{"compound": "PdIn5S8", "space_group": "F-43m", "method": "r²SCAN", "average partial charge on palladium by Bader partitioning [e]": 0.33, "average partial charge on indium by Bader partitioning [e]": 1.41, "average partial charge on sulfur by Bader partitioning [e]": -0.92}
{"compound": "Ba3Fe2PtO9", "space_group": "P63mc", "method": "r2SCAN+U", "average partial charge on barium by Bader partitioning [e]": 1.61, "average partial charge on iron by Bader partitioning [e]": 1.92, "average partial charge on platinum by Bader partitioning [e]": 1.62, "average partial charge on oxygen by Bader partitioning [e]": -1.14}
{"compound": "ScCo2SiB", "space_group": "I4mm", "method": "r²SCAN", "average partial charge on scandium by Bader partitioning [e]": 1.63, "average partial charge on cobalt by Bader partitioning [e]": -0.48, "average partial charge on silicon by Bader partitioning [e]": 0.08, "average partial charge on boron by Bader partitioning [e]": -0.74}
{"compound": "AgCr(SeO3)2", "space_group": "Pna21", "method": "r2SCAN+U", "average partial charge on silver by Bader partitioning [e]": 0.72, "average partial charge on chromium by Bader partitioning [e]": 1.93, "average partial charge on selenium by Bader partitioning [e]": 2.06, "average partial charge on oxygen by Bader partitioning [e]": -1.13}
{"compound": "Bi4In2S9", "space_group": "P-3c1", "method": "r2SCAN+rVV10", "average partial charge on bismuth by Bader partitioning [e]": 1.41, "average partial charge on indium by Bader partitioning [e]": 1.46, "average partial charge on sulfur by Bader partitioning [e]": -0.95}
{"compound": "BaPr2PdO5", "space_group": "P4/mbm", "method": "r²SCAN", "average partial charge on barium by Bader partitioning [e]": 1.55, "average partial charge on praseodymium by Bader partitioning [e]": 2.15, "average partial charge on palladium by Bader partitioning [e]": 0.73, "average partial charge on oxygen by Bader partitioning [e]": -1.32}
{"compound": "Mg5Pt4Sn", "space_group": "P4/mmm", "method": "r²SCAN", "average partial charge on magnesium by Bader partitioning [e]": 1.61, "average partial charge on platinum by Bader partitioning [e]": -1.77, "average partial charge on tin by Bader partitioning [e]": -0.95}
{"compound": "KAg3Te2", "space_group": "C2/m", "method": "r2SCAN+rVV10", "average partial charge on potassium by Bader partitioning [e]": 0.81, "average partial charge on silver by Bader partitioning [e]": 0.12, "average partial charge on tellurium by Bader partitioning [e]": -0.59}
{"compound": "Ca4La2Bi3O2", "space_group": "I4/mmm", "method": "r2SCAN+rVV10", "average partial charge on calcium by Bader partitioning [e]": 1.41, "average partial charge on lanthanum by Bader partitioning [e]": 1.56, "average partial charge on bismuth by Bader partitioning [e]": -1.93, "average partial charge on oxygen by Bader partitioning [e]": -1.49}
{"compound": "Sc4NiRu2", "space_group": "R-3m", "method": "r²SCAN", "average partial charge on scandium by Bader partitioning [e]": 1.42, "average partial charge on nickel by Bader partitioning [e]": -1.06, "average partial charge on ruthenium by Bader partitioning [e]": -2.30}
{"compound": "Y2Pt6GaB", "space_group": "R-3m", "method": "r²SCAN", "average partial charge on yttrium by Bader partitioning [e]": 1.88, "average partial charge on platinum by Bader partitioning [e]": -0.79, "average partial charge on gallium by Bader partitioning [e]": 0.63, "average partial charge on boron by Bader partitioning [e]": 0.36}
{"compound": "ScMg2Au6", "space_group": "C2/c", "method": "r²SCAN", "average partial charge on scandium by Bader partitioning [e]": 1.70, "average partial charge on magnesium by Bader partitioning [e]": 1.63, "average partial charge on gold by Bader partitioning [e]": -0.83}
{"compound": "Ba2AgSi3", "space_group": "Fmmm", "method": "r²SCAN", "average partial charge on barium by Bader partitioning [e]": 1.25, "average partial charge on silver by Bader partitioning [e]": -0.52, "average partial charge on silicon by Bader partitioning [e]": -0.66}
{"compound": "SrCaIr2", "space_group": "Amm2", "method": "r²SCAN", "average partial charge on strontium by Bader partitioning [e]": 1.33, "average partial charge on calcium by Bader partitioning [e]": 1.37, "average partial charge on iridium by Bader partitioning [e]": -1.35}
{"compound": "EuCuScS3", "space_group": "Cmcm", "method": "r²SCAN", "average partial charge on europium by Bader partitioning [e]": 1.52, "average partial charge on copper by Bader partitioning [e]": 0.41, "average partial charge on scandium by Bader partitioning [e]": 1.84, "average partial charge on sulfur by Bader partitioning [e]": -1.26}
{"compound": "Li3UTe4", "space_group": "P2/c", "method": "r2SCAN+rVV10", "average partial charge on lithium by Bader partitioning [e]": 0.90, "average partial charge on uranium by Bader partitioning [e]": 1.75, "average partial charge on tellurium by Bader partitioning [e]": -1.11}
{"compound": "LiMnVO4", "space_group": "Cmcm", "method": "r2SCAN+U", "average partial charge on lithium by Bader partitioning [e]": 0.90, "average partial charge on manganese by Bader partitioning [e]": 1.62, "average partial charge on vanadium by Bader partitioning [e]": 2.26, "average partial charge on oxygen by Bader partitioning [e]": -1.19}
{"compound": "Zr6PtC4", "space_group": "Cmcm", "method": "r²SCAN", "average partial charge on zirconium by Bader partitioning [e]": 1.79, "average partial charge on platinum by Bader partitioning [e]": -2.30, "average partial charge on carbon by Bader partitioning [e]": -2.11}
{"compound": "Sr6FeRu2O12", "space_group": "C2/m", "method": "r2SCAN+U", "average partial charge on strontium by Bader partitioning [e]": 1.60, "average partial charge on iron by Bader partitioning [e]": 1.89, "average partial charge on ruthenium by Bader partitioning [e]": 1.96, "average partial charge on oxygen by Bader partitioning [e]": -1.28}
{"compound": "Pd3Zn", "space_group": "Pmmn", "method": "r²SCAN", "average partial charge on palladium by Bader partitioning [e]": -0.19, "average partial charge on zinc by Bader partitioning [e]": 0.56}
{"compound": "Ti5In2Si2", "space_group": "Cmce", "method": "r²SCAN", "average partial charge on titanium by Bader partitioning [e]": 1.14, "average partial charge on indium by Bader partitioning [e]": -1.05, "average partial charge on silicon by Bader partitioning [e]": -1.80}
{"compound": "Ca3Mg2Cu2Sb4", "space_group": "P-3m1", "method": "r2SCAN+rVV10", "average partial charge on calcium by Bader partitioning [e]": 1.43, "average partial charge on magnesium by Bader partitioning [e]": 1.56, "average partial charge on copper by Bader partitioning [e]": -0.24, "average partial charge on antimony by Bader partitioning [e]": -1.73}
{"compound": "monoclinic LaSc3(BO3)4", "space_group": "C2/c", "method": "r²SCAN", "average partial charge on lanthanum by Bader partitioning [e]": 2.27, "average partial charge on scandium by Bader partitioning [e]": 2.18, "average partial charge on boron by Bader partitioning [e]": 2.42, "average partial charge on oxygen by Bader partitioning [e]": -1.54}
{"compound": "Ba7SbS5", "space_group": "Cmcm", "method": "r2SCAN+rVV10", "average partial charge on barium by Bader partitioning [e]": 1.35, "average partial charge on antimony by Bader partitioning [e]": -1.90, "average partial charge on sulfur by Bader partitioning [e]": -1.48}